Calculated properties

| formula | space group | system | functional | remark | result |
|---|---|---|---|---|---|
| SrCa2BiN | P4/mmm | - | r²SCAN+rVV10 | - | ratio of bulk to shear moduli (K/G) 1.17; longitudinal sound velocity 4.81 km s⁻¹; transverse acoustic velocity 3.03 km s⁻¹; v_m 3.34 km s⁻¹; Debye temperature (Θ_D) 341 K; minimum lattice thermal conductivity 0.71 W/mK |
| Mg7SiN6 | Ibam | - | r2SCAN | - | elastic constant C44 88.5 GPa; elastic constant C55 104 GPa; elastic constant C66 83.8 GPa |
| Li2MnBr2Cl2 | Pmm2 | - | r²SCANh | - | calculated band gap 4.2 eV |
| AgCoMnCl6 | P-31c | - | r²SCAN+U | - | Ag 4d electron count per atom (filled states) 9.7; normalized first moment of the occupied Ag 4d projected density of states about E_F -2.56 eV; Co 3d electron count per atom (filled states) 7.2; normalized first moment of the occupied Co 3d projected density of states about E_F -3.57 eV; Mn 3d electron count per atom (filled states) 5.1; normalized first moment of the occupied Mn 3d projected density of states about E_F -3.56 eV |
| TlAg2AsCl6 | R3 | - | r²SCAN+rVV10 | - | volume per atom 26 Å3/atom |
| AgAu3Zn4 | R-3m | - | r2SCAN | - | interband ε_2 at 0.5 eV 86; interband ε_2 at 0.75 eV 30; interband ε_2 at 1 eV 12; interband ε_2 at 1.25 eV 6.1; interband ε_2 at 1.5 eV 4.1; interband ε_2 at 2 eV 8.4 |
| Sr5(PO4)3F | P6_3/m | neutral strontium monovacancy, under Sr-rich growth conditions, lattice site 4f (1/3, 2/3, -0.0) | r2SCAN | - | E_form 11.2 eV |
| La5PdTe4 | I4/mmm | - | r²SCAN+rVV10 | - | reflection dip wavelength λ_dip 510 nm; dip reflectivity R_dip 21 % |
| Sr2ErBiO6 | P2_1/c | - | r²SCAN shifted to the HSE06 gap | - | refractive index (589 nm, nearly ⊥ ab plane) 2.03; refractive index n_b at 589 nm 2.04; index of refraction at 589 nm along a principal axis tilted 6° from a 2.04 |
| Hf2Pd4Cu3 | C2/m | - | r2SCAN | - | shortest Cu–Cu distance 2.59 angstrom; nearest-neighbour bond length d(Pd–Cu) 2.67 angstrom; nearest-neighbour bond length d(Hf–Cu) 2.72 angstrom |
| cubic Laves phase PrNi2 | - | - | r2SCAN | - | upper limit of the phonon spectrum 209 cm⁻¹; first moment of the normalized phonon density of states 137 cm⁻¹; Debye temperature from the mean phonon frequency 263 K; width of the widest forbidden frequency range between phonon bands 0 cm⁻¹; vibrational zero-point energy 25.5 meV/atom; specific isochoric heat capacity c_v at T = 298 K 0.278 J g⁻¹ K⁻¹ |
| ZrTiInN | P-3m1 | (10-11) facet, Zr termination above N and, on the other side, In termination above Ti and N | r2SCAN | - | average surface energy 1.62 J m-2; average of the principal surface stresses (mean of both faces, tension positive) 2.2 N/m |
| NiAs-type BeTe | P63/mmc | - | r2SCAN | - | L* 79; CIELAB a* -11; CIELAB b* 11; chroma in the CIE L*a*b* colour space 15 |
| CaY2BeO5 | Pnma | - | HSE06 | - | calculated band gap 4.8 eV |
| BaAu2SnSe3S | P1 | electrons | r²SCAN + spin-orbit coupling | The undoped crystal's own electrons and holes change the coefficient by 10 μV/K or more up to 10¹⁸ per cm³ at 900 K, and the second set's often at heavier doping and lower temperature too. Those values hang on the gap, and on giving electrons and holes the same relaxation time. r2SCAN usually makes a gap too narrow. HSE06 gives these bands a gap of 1.29 eV | (S²σ/τ)_max at room temperature 9.2 ×10¹⁰ W/(m K² s); (S²σ/τ)_max at T = 600 K 19 ×10¹⁰ W/(m K² s); (S²σ/τ)_max at T = 900 K 24 ×10¹⁰ W/(m K² s) |
| Ba2BiInSe5 | Cmc2_1 | - | HSE06 + spin-orbit coupling | - | S (undoped, 900 K) -188 μV K⁻¹ |
| Mo3W3Si2 | R32 | - | PET-OMat-S (machine-learned potential) | - | bulk modulus B_0 265 GPa |
| BaMgO2 | P4/nmm | - | GW (G0W0 from r²SCAN) | - | calculated lowest direct bandgap 5.19 eV; quasiparticle weight at the valence band maximum 0.76; quasiparticle renormalization factor Z at the CBM 0.85; calculated E_g^SOC 5.02 eV; calculated lowest direct bandgap including spin-orbit interaction 5.18 eV |
| TaVO4 | C2/m | - | r²SCAN+U | - | mean vibrational wavenumber of the Ta sublattice 190 cm⁻¹; mean vibrational wavenumber of the V sublattice 298 cm⁻¹; mean vibrational wavenumber of the O sublattice 455 cm⁻¹ |
| Sr2Pd3Bi2 | C2/m | - | r²SCAN+rVV10 | - | real permittivity ε′ at 633 nm -0.58; imaginary part of the dielectric function at 633 nm 14 |
| Ba6Ag3Au | P2_1/m | - | r2SCAN | - | saturation magnetisation μ_0M_s 0.017 T; spin polarization at E_F -15 % |
| C13H12Cl3N3Zn | P-1 | - | r²SCAN+rVV10 shifted to the HSE06 gap | - | index of refraction at 589 nm along a principal axis tilted 8° from a 1.63; refractive index at 589 nm in a direction 32° from the b axis 1.96; refractive index at 589 nm at 35° to the c axis 2.93 |
| cubic LiBr(100)/orthorhombic CoAsS(010) | - | - | r²SCAN+rVV10 | - | work of separation W_sep 0.63 J m-2; minimum distance across the interface d_min 2.44 angstrom; interface dipole potential -1.09 eV |
| Ge11Si18As3 | P1 | - | r2SCAN | - | ΔE_f 0.1 eV per atom |
| Sc3MgRu4 | R-3m | - | r2SCAN | - | Sc 3d electron count per atom (filled states) 1.8; normalized first moment of the occupied Sc 3d projected density of states about E_F -1.84 eV; Ru 4d electron count per atom (filled states) 7.6; normalized first moment of the occupied Ru 4d projected density of states about E_F -1.62 eV |
| Sc3Ir2In4 | P-6 | - | r2SCAN | - | magnetic moment 0.0 μ_B/atom |
| Mg3Pt7 | C2/m | - | r2SCAN | - | mean Bader charge on magnesium atoms 1.65 e; mean Bader charge on platinum atoms -0.71 e |
| Y5Ga3N8 | C222 | - | r2SCAN | - | harmonic average of the effective mass of holes over crystal directions 0.462 m_e; median of the optical transition energies 5.569 eV |
| Cs3ScPu2Se6 | C2/m | - | r²SCAN+rVV10 | - | volume per atom 32 Å3/atom |
| LiGaCl4 | P2_1/c | - | r2SCAN | - | magnitude of the Ga quadrupole coupling constant 11.4 MHz; highest pure quadrupole resonance frequency of gallium 6.32 MHz |
| Pd8Au2As | P4/mmm | - | r2SCAN | - | mean Bader charge on palladium atoms 0.00 e; mean Bader charge on gold atoms -0.16 e; mean Bader charge on arsenic atoms 0.28 e |
| BaMg2P2 | P-3m1 | substitutional chromium on the magnesium site | r²SCAN+rVV10 with HSE06 band edges | - | zero-phonon energy for electron capture at a centre of charge +1 0.97 eV; relaxation energy for electron capture in charge state +1 0.34 eV; mean energy of the phonons coupled to electron capture by a center of charge +1 30 meV; Huang–Rhys factor S (lower bound, electron capture, q = +1) 11.6; classical activation energy for non-radiative electron capture by a centre of charge +1 0.28 eV; peak emission energy E_em for electron capture at charge +1 (if radiative) 0.62 eV |